Computed values

At the r2SCAN level, Sr2YTaO6 [I4/m, no. 87] shows a volume of the conventional unit cell of 282.6 Å³ and a number of formula units Z of 2.
At the SG4 level, CaPdCuP2 [I-4m2, no. 119] shows a conventional cell volume of 156.2 Å³ and a number of formula units Z of 2.
According to PBEsol, NaCu4S4 [P-3m1, no. 164] has a volume of the conventional unit cell of 147.4 Å³ and a number of formula units Z of 1.
According to r2SCAN, CaPdPtAl2 [P4/nmm, no. 129] has a unit cell volume of 187.4 Å³ and a number of formula units Z of 2.
According to r2SCAN, SrHg [Pm-3m, no. 221] has a conventional cell volume of 62.50 Å³, a number of formula units Z of 1 and a volume per atom of 31.25 Å³.
According to PBE, Al4CO4 [Cmc2_1, no. 36] has a cell volume V (Z = 4) of 458.3 Å³.
At the MS-PBEl level, GaSn [P-6m2] shows a unit cell volume (Z = 3) of 135.2 Å³ and a volume per atom of 22.54 Å³.
At the PBEsol level, FeZn2Al3Ga3 [P-62m, no. 189] shows a cell volume of 134.4 Å³ and a number of atoms in the cell of 9.
At the MACE-MPA-0 (machine-learned potential) level, Ta2NbC3 [P-3m1] shows a cell volume (6 atoms) of 67.64 Å³ and a volume per atom of 11.27 Å³.
According to PBEsol, AgZn2Ga [R3m, no. 160] has a volume of the conventional unit cell (hexagonal axes) of 186.7 Å³ and a number of formula units Z of 3.
According to r2SCAN, Pt5SnSi [P4/mmm, no. 123] has a unit cell volume of 111.4 Å³ and a number of formula units Z of 1.
At the PET-MAD-S 1.6 (machine-learned potential) level, In3GaAsSb3 [R3m, no. 160] shows a unit cell volume (hexagonal axes) of 763.0 Å³ and a number of formula units Z of 3.
According to r²SCAN+rVV10, SbPoBr [P3m1] has a unit-cell volume (3 atoms) of 101.2 Å³ and a volume per atom of 33.74 Å³.
At the PET-MAD-S 1.6 (machine-learned potential) level, HfTiO4 [P2_1/m, no. 11] shows a cell volume of 216.1 Å³, a number of atoms in the cell of 12 and a volume per atom of 18.01 Å³.
At the SevenNet-0 (machine-learned potential) level, Mo4NiGaC2 [P-6m2, no. 187] shows a cell volume (8 atoms) of 102.5 Å³ and a volume per atom of 12.81 Å³.
According to PBE, YAgOS [I-4m2, no. 119] has a cell volume (16 atoms) of 293.5 Å³.
At the r2SCAN level, Mg6Ti8N9 [P-3m1, no. 164] shows a conventional cell volume (23 atoms) of 277.4 Å³.
According to PBEsol, CaCo2P2 [P4/nmm, no. 129] has a unit cell volume of 134.8 Å³ and a number of atoms in the cell of 10.
According to MACE-MPA-0 (machine-learned potential), Ba3MgSn4O12 [Pmm2, no. 25] has a unit cell volume (20 atoms) of 288.0 Å³.
At the PBEsol+SOC level, SnO2 [P4_2/nmc, no. 137] shows a unit cell volume of 68.38 Å³, a number of atoms in the cell of 6 and a volume per atom of 11.40 Å³.
At the PBE level, YIn2N3 [P-3m1, no. 164] shows a unit cell volume (6 atoms) of 81.67 Å³.
At the PW91 level, SiSn [P3m1] shows a unit cell volume of 169.8 Å³ and a number of formula units Z of 3.
According to r2SCAN, Ti9NbZn2 [P4/mmm, no. 123] has a unit cell volume of 200.3 Å³ and a number of atoms in the cell of 12.
According to rev-vdW-DF2, Ge4TeSe3 [Pm-3m, no. 221] has a volume of the unit cell of 187.9 Å³ and a number of formula units Z of 1.